Calculated properties

BaMgZr₂O₆ [I4̄2m] by r2SCAN (remark: doubtful: the cell and its end members may not have kept one structure) -> energy of mixing ΔE_mix (reference states: BaZrO₃ and MgZrO₃, both in space group I4/mcm) -11.10 meV per atom